Zr<sub>2</sub>RhAs (space group Amm2)
functional: r²SCAN
plasma frequency: 3.12 eV
rms Fermi velocity: 3.00 ×10⁵ m/s
resistivity times mean free path: 16.6 ×10⁻¹⁶ Ω m²
lowest plasma frequency: 2.22 eV
highest plasma frequency: 3.65 eV
resistivity times mean free path along best axis: 12.8 ×10⁻¹⁶ Ω m²

Ca<sub>4</sub>CdO<sub>5</sub> (space group I4/m)
functional: r²SCAN
electrons per atom (filled shells, Cd 4d): 10
band centre from the valence band top (filled shells, Cd 4d): -6.60 eV
electrons per atom (filled shells, O 2p): 5.4
band centre from the valence band top (filled shells, O 2p): -1.36 eV

Mg<sub>2</sub>LaTaO<sub>6</sub> (space group R-3)
functional: r2SCAN+rVV10
remark: doubtful
hole mass (harmonic mean over directions): 2.679 m_e

Sc<sub>4</sub>MgHf (space group P4/mmm)
functional: r²SCAN
reflectance (450 nm): 47 %
reflectance (550 nm): 53 %
reflectance (633 nm): 54 %
reflectance (650 nm): 56 %

MgIn<sub>2</sub>Sn<sub>6</sub> (space group C2/m)
functional: r²SCAN
electrons per atom (filled shells, Sn 5p): 2.7
band centre from the Fermi level (filled shells, Sn 5p): -2.85 eV

Mg<sub>5</sub>ZnO<sub>6</sub> (space group C2/m)
functional: r2SCAN+U
energy of formation: -2.8 eV per atom

SrLi<sub>4</sub>P<sub>2</sub> (space group R-3m)
functional: r²SCAN
lowest optical phonon at the zone centre (negative if imaginary): 118.7 cm⁻¹

BaPd<sub>3</sub>Sn<sub>2</sub> (11-21) (space group P6mm), Pd termination above Pd<sub>2</sub>Sn<sub>2</sub> and, on the other side, Ba termination above Pd<sub>2</sub>Sn<sub>2</sub>
functional: r²SCAN
mean surface energy: 0.67 J/m²
mean tensile surface stress averaged over directions: 1.3 N/m

Er2Mo2C3 (space group C2/m), holes
functional: r2SCAN + spin-orbit coupling
remark: The undoped crystal's own electrons and holes change the coefficient by 10 μV/K or more up to 10²¹ per cm³ at 300 K, up to 10²¹ at 600 K and up to 10²¹ at 900 K, and the second set's often at heavier doping and lower temperature too. Those values, of which some even have their sign reversed, hang on the overlap, and on giving electrons and holes the same relaxation time. r2SCAN can close a real gap
Seebeck coefficient at 900 K (doping 1e+18 per cm³): -15 μV/K
Seebeck coefficient at 900 K (doping 1e+19 per cm³): -15 μV/K
Seebeck coefficient at 900 K (doping 1e+20 per cm³): -15 μV/K
Seebeck coefficient at 900 K (doping 1e+21 per cm³): -9 μV/K

Ga<sub>0.4</sub>O<sub>0.6</sub> glass, Ta incorporated on the Ga site (Ta<sub>Ga</sub>), mean over sites, Fermi level at the valence band's top, against bcc Ta and α-Ga
functional: r²SCAN
remark: the same calculation in HSE06 failed its lab check; a learned potential made the glass; only 3 of 6 sites gave a value
formation energy (charge +1): -3.11 eV

TaNi<sub>4</sub>Zn<sub>5</sub> (space group P4/mmm)
functional: r²SCAN
electrons per atom (filled shells, Ta 5d): 4.5
band centre from the Fermi level (filled shells, Ta 5d): -2.20 eV
electrons per atom (filled shells, Ni 3d): 9.1
band centre from the Fermi level (filled shells, Ni 3d): -1.82 eV
electrons per atom (filled shells, Zn 3d): 10
band centre from the Fermi level (filled shells, Zn 3d): -7.42 eV

MoAl<sub>5</sub> (space group P6<sub>3</sub>22), n-type carriers
functional: r2SCAN + spin-orbit coupling
remark: The undoped crystal's own electrons and holes change the coefficient by 10 μV/K or more up to 10²¹ per cm³ at 300 K, up to 10²¹ at 600 K and up to 10²¹ at 900 K, and the second set's often at heavier doping and lower temperature too. Those values hang on the overlap, and on giving electrons and holes the same relaxation time. HSE06 gives these bands no gap
Seebeck coefficient at 900 K (doping 1e+20 per cm³): -1 μV/K
Seebeck coefficient at 900 K (doping 1e+21 per cm³): 0 μV/K

TiMo (space group Cmme)
functional: MACE-MPA-0 (machine-learned potential)
volume: 16 Å³ per atom

HgSbP (space group Cm), -1.6% uniaxial strain along [010]
functional: r2SCAN+D3(BJ)
lowest optical phonon at the zone centre (negative if imaginary): 24.32 cm⁻¹

Sc<sub>3</sub>GaO<sub>6</sub> (space group R-3), n-type carriers
functional: HSE06 + spin-orbit coupling
Seebeck coefficient at 900 K (doping 1e+18 per cm³): -823 μV/K
Seebeck coefficient at 900 K (doping 1e+19 per cm³): -625 μV/K
Seebeck coefficient at 900 K (doping 1e+20 per cm³): -427 μV/K
Seebeck coefficient at 900 K (doping 1e+21 per cm³): -230 μV/K

Mg<sub>2</sub>AgO<sub>6</sub>Br (space group R3)
functional: EV93
density of states within about 0.2 eV of the Fermi level: 0.923 states/eV per atom